First-principles data

Within r2SCAN meta-GGA, Ca2RuH6 (space group Fm-3m) is found to have an enthalpy of formation of -0.71 eV/atom.
SrLiP (space group P-6m2) was studied in PET-OMat-S (machine-learned potential), where its enthalpy of formation equals -0.91 eV/atom.
LiYbPb (space group P-6m2) was studied in r2SCAN meta-GGA, where its enthalpy of formation equals -0.59 eV/atom.
TaHfWMo (space group P4mm) was studied in DFT-LDA, where its enthalpy of formation equals -0.03 eV/atom.
half-Heusler MnPtSn (space group F-43m) was studied in optB86b-vdW, where its enthalpy of formation equals -0.28 eV/atom.
Ag2Cr3TaS8 (space group P1) was studied in r2SCAN meta-GGA, where its enthalpy of formation equals -0.88 eV/atom.
Pt4Ge (space group P4/mbm) was studied in r2SCAN meta-GGA, where its enthalpy of formation equals -0.23 eV/atom.
Within r2SCAN meta-GGA, KCuTe (space group P63/mmc) is found to have an enthalpy of formation of -0.71 eV/atom.